monoclinic ZrTiI5Br (Cm, monoclinic) by rev-vdW-DF2 (remark: doubtful: the k-mesh, or the interpolation on it, may be too coarse; another spin order may be lower) → net moment 0.80 μB/formula unit
monoclinic Ba3O(TeO3)2 (P2/c, monoclinic) by r²SCAN → net moment 0.00 μB/formula unit
monoclinic Y3Rh2Sb3 (P21/m, monoclinic) by r²SCAN → net moment 0.00 μB/formula unit
YPtTiTe5 (P1) by r2SCAN+rVV10 (remark: the magnetic order is undecided) → net moment 0.25 μB/formula unit
orthoferrite SmFeO3 by rev-vdW-DF2 (remark: in its own antiferromagnetic order; 4f moments left out) → net moment 0.00 μB/formula unit
orthorhombic Ti3Mn3InSb (Amm2, orthorhombic) by GGA-PBEsol (remark: doubtful; another spin order may be lower) → net moment 4.51 μB/formula unit
rhombohedral TlScO2 (R-3m, rhombohedral) by HSE → net moment 0.00 μB/formula unit
Ni2NbO5 (P2/c) by r2SCAN+U → net moment 0.00 μB/formula unit